First-principles data

Formula  Space group  System  Theory  Remark  Result
Cd3BeSe4  P-43m  Al on Be's site, in the growth that favours it most  r2SCAN+rVV10 with HSE06 band edges  -  E_form (EF at midgap) -0.66 eV
elemental sulfur  C2/c, no. 15  under +3% shear between [010] and [001]  rev-vdW-DF2  -  mh* (harmonic average over directions) 0.391 m₀; strain energy per atom 0.856 meV/atom; shear stress 0.377 GPa
Sr2CaBi2  P-3m1  electrons  r2SCAN with spin–orbit coupling  The undoped crystal's own electrons and holes change the coefficient by 10 μV/K or more up to 10¹⁸ per cm³ at 600 K and up to 10¹⁹ at 900 K, and the second set's often at heavier doping and lower temperature too. Those values hang on the gap, and on giving electrons and holes the same relaxation time. r2SCAN usually makes a gap too narrow. HSE06 gives these bands a gap of 0.32 eV  Seebeck coefficient at room temperature and a carrier concentration of 1e+18 cm⁻³ -234 μV/K; Seebeck coefficient at room temperature and a carrier concentration of 1e+19 cm⁻³ -120 μV/K; Seebeck coefficient at room temperature and a carrier concentration of 1e+20 cm⁻³ -78 μV/K
PdCoO2 (01-15)/ThS2 (001)  -  -  r2SCAN+rVV10  this method failed a lab check: work of separation  work of separation per unit area 2.02 J/m2
Sr2NiCmO6  Fm-3m, no. 225  -  r2SCAN+U  -  theoretical band-gap energy 0.18 eV
MoPd4V  Pmmm, no. 47  -  r²SCAN  -  Fermi-level DOS projected onto V 3d orbitals (per eV per V atom) 0.97; Fermi-level DOS projected onto Mo 4d orbitals (per eV per Mo atom) 1.14; Fermi-level DOS projected onto Pd 4d orbitals (per eV per Pd atom) 0.31
ordered In0.5Al1.5O3  Cm, no. 8  -  SevenNet-0 (machine-learned potential)  -  V/N 10.9 A^3/atom
CaFePdGe2  I-4m2  -  HSE06  not the ground state  E_f -0.53 eV/atom
GeTe2Y3  C2/c, no. 15  -  r2SCAN+rVV10  -  Fermi-level DOS projected onto Y 4d orbitals (per eV per Y atom) 0.52; Fermi-level DOS projected onto Ge 4s orbitals (per eV per Ge atom) 0.003; Fermi-level DOS projected onto Ge 4p orbitals (per eV per Ge atom) 0.095; Fermi-level DOS projected onto Te 5s orbitals (per eV per Te atom) 0.003; Fermi-level DOS projected onto Te 5p orbitals (per eV per Te atom) 0.056
Al3Fe4  R-3m, no. 166  spin-unpolarized  r²SCAN  -  shear modulus 132 GPa; modulus of elasticity in tension 329 GPa
Mn2P12Ti  C2/c, no. 15  -  r²SCAN  -  normalized volume derivative of the magnetic moment, (V/M)(dM/dV) 2.64; bulk modulus of elasticity 127 GPa
F8MgPd2  C2/m, no. 12  -  HSE06  -  magnitude of the largest Pd magnetic moment within atomic spheres 0.61 μB
Ca2O4Pd  Pbam, no. 55  Ca_{i} defect  HSE06  further charges may be stable  (2+/0) level relative to the valence band maximum 0.93 eV; (2+/0) level's depth below the conduction band minimum 1.51 eV
NbPt2  Immm, no. 71  under +3% shear between [100] and [001]  HSE06  -  lowest zone-center optical phonon frequency (negative if imaginary) 107.2 cm^-1
C6Nb2Ta3Ti  P1, no. 1  V_{C}[0] defect (site 5 of 6), 24-atom supercell, elemental reference states  PBEsol  doubtful: it relaxed to a cell whose proportions differ from the given one's by over 8%  defect formation enthalpy ΔHf 0.64 eV
S8ZnZr4  R-3m, no. 166  -  r²SCAN  -  E_f -1.61 eV/atom
F6MgRu  R-3, no. 148  -  r²SCAN  -  average on-site force constant of Mg 171 N/m; average on-site force constant of Ru 722 N/m; average on-site force constant of F 145 N/m
monoclinic ZrO2  P21/c  Ge on Zr's site next to a vacancy of Zr  HSE06  Ge_Zr–v_Zr(-6) may not be converged  metastable (5-/6-) level relative to the valence band maximum 4.36 eV; metastable (5-/6-) level's depth below the conduction band minimum 0.85 eV
Na2GeBr4  Pbam  -  r2SCAN+rVV10  -  theoretical Eg (direct) 3.14 eV
C21H13N3O2  P-1, no. 2  -  r2SCAN+rVV10 shifted to the HSE06 gap  -  n∞ 1.95; high-frequency dielectric constant ε∞ 3.82; 589 nm refractive index 2.10; optical birefringence (λ → ∞) 0.474; double refraction for 589 nm light 0.679; direct absorption edge (α = 1 μm⁻¹) 2.74 eV
Ag3Sb4Sc3  I-43d, no. 220  -  HSE06  -  theoretical band-gap energy 0.76 eV
Ca3Ni2P3  Cmcm, no. 63  -  r²SCAN  -  imaginary part of the interband dielectric function at 0.5 eV 7.6; imaginary part of the interband dielectric function at 0.75 eV 13; imaginary part of the interband dielectric function at 1 eV 13; imaginary part of the interband dielectric function at 1.25 eV 13; imaginary part of the interband dielectric function at 1.5 eV 9.5; imaginary part of the interband dielectric function at 2 eV 12
H6PdPt  R-3, no. 148  -  WC  -  lowest zone-center optical phonon frequency (negative if imaginary) 106.3 cm^-1
Nb1.5Fe0.5O5  C2/c  random alloy  r²SCAN  -  mean nearest-neighbor Nb–O bond distance 2.00 Å; mean nearest-neighbor Fe–O bond distance 1.88 Å